crystal; symmetry; system; theory; remark; result
RbAgTe; #194; -; r²SCAN+rVV10; -; "mean Bader charge (Rb) 0.77 e; mean Bader charge (Ag) 0.00 e; mean Bader charge (Te) -0.78 e"
Y7O6F9; C2; -; r²SCAN shifted to the HSE06 gap; -; "onset of direct absorption at 1 per μm 7.09 eV; calculated onset above band gap 0.49 eV; onset of direct absorption at 10 per μm 7.62 eV; direct absorption at 589 nm 0.00 per μm; efficiency of an ideal solar cell 0.5 μm thick by direct absorption 0.0 %"
NaBa₃O₂(1 0 1̄) surface; #11; -; r2SCAN; -; surface energy 0.18 J/m²
MgCdZn₂Te₄; #121; -; r²SCAN + SOC; -; undoped Seebeck coefficient (900 K) -555 μV/K
K₃TaSeTe₃; #160; -0.5% uniaxial strain along [0001]; HSE06; -; mean electron mass 0.98 electron masses
NaLuTe2; R-3m; -; PBEsol; -; "lowest optical phonon at the zone centre (negative if imaginary) 94.54 cm⁻¹; mean electronic relative permittivity 7.861; mean lattice thermal conductivity at 300 K 1.831 W/(m K); lattice thermal conductivity across the c axis at 300 K 2.205 W/(m K); lattice thermal conductivity along the c axis at 300 K 1.083 W/(m K); mean lattice thermal conductivity at 300 K with a single isotope of each element 1.847 W/(m K)"
cubic InSb (111)A on orthorhombic BaI₂ (001); -; -; r²SCAN+rVV10 with HSE06 band edges; -; "valence offset (film less substrate) 2.00 eV; conduction offset (film less substrate) -1.81 eV"
Sr₂Ir₃ZnGa₄; #115; -; r2SCAN; -; bulk modulus 107 GPa
La₂CoInGa; #123; -; r2SCAN; -; states at the Fermi level per eV per atom of its element (Ga 4p) 0.29
Ti₆NiIn₂; #189; -; r2SCAN; -; energy of formation -0.22 eV per atom
K₂TiSi₃O₉; #146; -; r2SCAN; signs depend on the cell's orientation; "piezoelectric stress coefficient (e11) -0.36 C/m²; piezoelectric stress coefficient (e14) -0.03 C/m²; piezoelectric stress coefficient (e15) 0.25 C/m²; piezoelectric stress coefficient (e22) -0.10 C/m²; piezoelectric stress coefficient (e31) 0.43 C/m²; piezoelectric stress coefficient (e33) -0.47 C/m²"
bromapatite (Ca₅(PO₄)₃Br); -; -; r2SCAN; -; mean electron mass 0.52 electron masses
CaB2TeO6; R-3; -; r²SCAN shifted to the HSE06 gap; -; "refractive index at 589 nm (across c) 2.14; refractive index at 589 nm (along c) 1.98"
PbBeCrF₆; #1; -; r²SCAN+U shifted to the HSE06 gap; -; "refractive index at long wavelengths 1.58; electronic permittivity 2.50; refractive index at 589 nm 1.60; birefringence at long wavelengths 0.005; birefringence at 589 nm 0.009; Abbe number 44"
amorphous SiO₂–Y₂O₃ (95.8 mol% SiO₂, 4.2 mol% Y₂O₃); -; -; r2SCAN; a learned potential made the glass; formation energy -2.963 eV/atom
β-aluminum fluoride; -; Alᵢ defect; HSE06; -; "transition level above valence band (+3/+1) 4.43 eV; transition level below conduction band (+3/+1) 5.82 eV; transition level above valence band (+1/0) 8.62 eV; transition level below conduction band (+1/0) 1.64 eV"